Simulation summary

formula; space group; functional; result
WSSe; P-3m1; PBE+D3(BJ); volume of the unit cell (Z = 2) 111.4 Å³
Tb2RuGe2; C2/m; r2SCAN meta-GGA; "cell volume 414.4 Å³; number of formula units Z 4"
TiAl; R-3m; PET-MAD-S 1.6 (machine-learned potential); "unit cell volume (hexagonal axes, 6 atoms) 98.59 Å³; volume per atom 16.43 Å³"
TaPtCu; Pnma; r2SCAN meta-GGA; cell volume (Z = 4) 178.9 Å³
Ca2InTaO6; P4/mmm; DFT (PBE); "unit cell volume 136.4 Å³; number of formula units Z 1"
MnCo2Sn; P4/mmm; r2SCAN meta-GGA; "unit cell volume 53.20 Å³; number of formula units Z 1; volume per atom 13.30 Å³"
Ti5Pt3Si8; Pm; r2SCAN meta-GGA; "conventional cell volume (Z = 1) 235.4 Å³; volume per atom 14.71 Å³"
LaNBr; C2/m; r²SCAN+D4; "volume of the unit cell 287.5 Å³; number of atoms in the cell 12; volume per atom 23.96 Å³"
Ba3(O2)7; Amm2; r²SCAN+rVV10; "cell volume 505.9 Å³; number of formula units Z 2"
NaLa2USe6; R3; r²SCAN+rVV10; "unit cell volume (hexagonal axes, 30 atoms) 912.6 Å³; volume per atom 30.42 Å³"
Sr2MgSe3; Immm; SCAN+rVV10; unit cell volume (Z = 2) 325.7 Å³
MnFeSn4; P4/nbm; r2SCAN meta-GGA; "unit-cell volume 240.8 Å³; number of formula units Z 2"